Calculated properties

Formula, Symmetry, Theory, Film's extinction coefficient k at 365 nm, Film's refractive index n at 365 nm
SrRh2Bi2, P21/m, "r2SCAN, with independent particles", 1.63, 2.29
CoNiPt2, P4/mmm, "r2SCAN, with independent particles", 3.13, 1.72